At the DFT (PBEsol) level, alpha-cristobalite-like CO2 [P41212] shows a volume of the conventional unit cell of 90.82 Å³ and a number of formula units Z of 4. At the GFN1-xTB (tight binding) level, Al4P2AsSb [P-42m] shows a cell volume V of 177.7 Å³, a number of formula units Z of 1 and a volume per atom of 22.21 Å³. At the DFT (r2SCAN) level, Y$_2$AgIn$_3$ [Fmmm, No. 69] shows a volume of the unit cell (Z = 8) of 1173 Å³. At the MACE-MPA-0+D3(BJ) (machine-learned potential) level, CdHgZn2S4 [Cm] shows a cell volume V (16 atoms) of 358.0 Å³. At the DFT (r2SCAN) level, NbNiB$_2$ [Pnma, No. 62] shows a unit-cell volume (16 atoms) of 153.0 Å³. At the DFT (PBEsol) level, Pt$_2$CuGa$_2$ [P-3m1, No. 164] shows a unit cell volume of 78.10 Å³ and a number of formula units Z of 1. According to rev-vdW-DF2, CuScTe$_2$ [P-4m2, No. 115] has a conventional cell volume (4 atoms) of 116.5 Å³. According to revTPSS, Pt [Fm-3m] has a cell volume of 60.08 Å³ and a number of atoms in the cell of 4.